DFT results

1. Rb2Bi2(SeO3)3F2 in Cm, Cl_O, 4b position, fractional coordinates 0.31, 0.22, 0.04: HSE06 hybrid DFT (remark: further charges may be stable) transition level above valence band (+1/0) 2.11 eV, transition level below conduction band (+1/0) 2.42 eV, transition level above valence band (0/-1) 2.68 eV, transition level below conduction band (0/-1) 1.84 eV
2. La4Si2O7Se3 in I4_1/amd, F_Se, 4a position with (x, y, z) = (0, 0.75, 0.12): r2SCAN with HSE06 band edges transition level above valence band (+1/0) 3.23 eV, transition level below conduction band (+1/0) 0.10 eV